Calculations on AgAl2Au2La in #164 with r²SCAN yield an energy above the convex hull of 68 meV per atom, a cohesive energy per atom of 4.10 eV atom⁻¹, a DOS at EF of 0.46 per eV per atom, a bare Sommerfeld coefficient of 6.54 mJ/(mol K²), a crystallographic density Dx of 9.36 g/cm3 and a formation energy with SOC of -0.647 eV atom⁻¹.
Calculations on YNi3Pt2 in P6/mmm with r²SCAN yield an energy above the convex hull of 57 meV per atom, a cohesive energy per atom of 5.46 eV atom⁻¹, a DOS at EF of 0.67 per eV per atom, a bare Sommerfeld coefficient of 9.42 mJ/(mol K²), a crystallographic density Dx of 11.82 g/cm3 and a formation energy with SOC of -0.539 eV atom⁻¹.
Calculations on CuMgS4Zn2 in #121 with r²SCAN yield an energy above the convex hull of 91 meV per atom, a cohesive energy per atom of 3.44 eV atom⁻¹, a DOS at EF of 0.64 per eV per atom, a bare Sommerfeld coefficient of 12.00 mJ/(mol K²) and a crystallographic density Dx of 3.63 g/cm3.
Calculations on BiCa6Pd2 in #71 with r²SCAN yield an energy above the convex hull of 59 meV per atom, a cohesive energy per atom of 3.17 eV atom⁻¹, a DOS at EF of 0.58 per eV per atom, a bare Sommerfeld coefficient of 12.33 mJ/(mol K²), a crystallographic density Dx of 4.12 g/cm3 and a formation energy with SOC of -0.606 eV atom⁻¹.
With r²SCAN, we obtain for Co2SiV in #123 an energy above the convex hull of 152 meV per atom, a cohesive energy per atom of 5.01 eV atom⁻¹, a DOS at EF of 0.45 per eV per atom, a bare Sommerfeld coefficient of 4.20 mJ/(mol K²) and a crystallographic density Dx of 7.55 g/cm3.
With r²SCAN, we obtain for Mn4Ni15Si in P4/mmm an energy above the convex hull of 3 meV per atom, a cohesive energy per atom of 4.62 eV atom⁻¹, a DOS at EF of 0.46 per eV per atom, a bare Sommerfeld coefficient of 21.6 mJ/(mol K²) and a crystallographic density Dx of 8.50 g/cm3.
With r²SCAN, we obtain for Al4AuNiY2 in #38 an energy above the convex hull of 33 meV per atom, a cohesive energy per atom of 4.53 eV atom⁻¹, a DOS at EF of 0.22 per eV per atom, a bare Sommerfeld coefficient of 4.08 mJ/(mol K²), a crystallographic density Dx of 6.04 g/cm3 and a formation energy with SOC of -0.708 eV atom⁻¹.
With r²SCAN, we obtain for Al2CuPtY in #107 an energy above the convex hull of 65 meV per atom, a cohesive energy per atom of 5.00 eV atom⁻¹, a DOS at EF of 0.53 per eV per atom, a bare Sommerfeld coefficient of 6.25 mJ/(mol K²), a crystallographic density Dx of 7.51 g/cm3 and a formation energy with SOC of -0.816 eV atom⁻¹.